1. potassium strontium vanadate (space group #19): r²SCAN unit cell volume (Z = 4) 431.5 Å³
2. Zr$_{2}$Nb$_{2}$Cr$_{6}$CoNi (space group #10): r²SCAN volume of the conventional unit cell 167.9 Å³, number of atoms in the cell 12, volume per atom 13.99 Å³
3. Ca2Ti2SnO8 (space group C2/m): r²SCAN+rVV10 unit-cell volume 332.1 Å³, number of atoms in the cell 26, volume per atom 12.77 Å³
4. Sc2H (space group P-6m2): GGA-PBE cell volume 102.8 Å³, number of formula units Z 2
5. KAgTeF$_{6}$ (space group #143): r²SCAN volume of the conventional unit cell (Z = 1) 140.2 Å³
6. Y8C12N2(N2)7(CN2)12 (space group P3): r²SCAN+rVV10 volume of the conventional unit cell 1110 Å³, number of formula units Z 1
7. Sr$_{2}$ZrReO$_{6}$ (space group #87): r²SCAN unit-cell volume (Z = 2) 265.2 Å³, volume per atom 13.26 Å³
8. Ca6BiO8 (space group Fm-3m): r²SCAN volume of the conventional unit cell (60 atoms) 893.4 Å³
9. magnesia (space group #225): vdW-DF unit cell volume 79.95 Å³, number of formula units Z 4, volume per atom 9.994 Å³
10. Hf$_{5}$C$_{4}$O (space group #71): GGA-PBEsol unit cell volume (Z = 2) 242.8 Å³, volume per atom 12.14 Å³
11. HgZn$_{3}$S$_{4}$ (space group #156): GGA-PBE unit-cell volume 174.0 Å³, number of formula units Z 1
12. Ge$_{3}$Si$_{7}$O$_{20}$ (space group #82): r²SCAN volume of the conventional unit cell 900.6 Å³, number of formula units Z 2
13. NaMoF$_{4}$ (space group #14): r²SCAN+U volume of the conventional unit cell 168.5 Å³, number of atoms in the cell 12
14. Ca2NH (space group R3m): GGA-PBEsol unit cell volume (hexagonal axes) 190.5 Å³, number of formula units Z 3
15. BaLa2ZnO5 (space group I4/mcm): PBE0 volume of the unit cell (Z = 4) 550.4 Å³, volume per atom 15.29 Å³
16. LaPdNiZn (space group #160): r²SCAN unit-cell volume (hexagonal axes) 231.4 Å³, number of atoms in the cell 12
17. MgAgP (space group #216): GGA-PBEsol unit cell volume 220.4 Å³, number of atoms in the cell 12
18. Ba$_{2}$AuCdPb$_{6}$ (space group #8): r²SCAN cell volume 657.2 Å³, number of formula units Z 2
19. Cu2CdGeTe4 (space group I-42m): HSE unit-cell volume (16 atoms) 461.9 Å³
20. CsSnTe2 (space group P4/nmm): r²SCAN+rVV10 volume of the unit cell (Z = 2) 297.9 Å³
21. LiIn$_{3}$O$_{2}$ (space group #166): SevenNet-l3i5 (machine-learned potential) (remark: doubtful: it relaxed to a cell whose proportions differ from the given one's by over 8%) conventional cell volume (hexagonal axes, 18 atoms) 377.8 Å³
22. zirconium nitride chloride (space group #166): rev-vdW-DF2 unit cell volume (hexagonal axes) 312.6 Å³, number of atoms in the cell 18, volume per atom 17.37 Å³
23. Ni$_{21}$Zn$_{2}$B$_{20}$ (space group #139): r²SCAN unit cell volume 720.7 Å³, number of atoms in the cell 86
24. ScGaAu$_{2}$O$_{6}$ (space group #10): GGA-PBEsol cell volume (Z = 1) 121.1 Å³, volume per atom 12.11 Å³